DFT results

According to r²SCAN, Pt2Au4In (I4/mmm) has a volume of the unit cell of 240.7 Å³ and a number of formula units Z of 2.
At the GGA-PBEsol level, Zr2Co3NiSi4 (P-4m2) shows a volume of the unit cell of 132.3 Å³ and a number of atoms in the cell of 10.
According to GGA-PBE, ScVC2 (R-3m) has a volume of the unit cell (hexagonal axes, 12 atoms) of 125.7 Å³ and a volume per atom of 10.48 Å³.
According to PW91, W2MoO9 (Cmmm) has a volume of the unit cell (Z = 2) of 366.7 Å³ and a volume per atom of 15.28 Å³.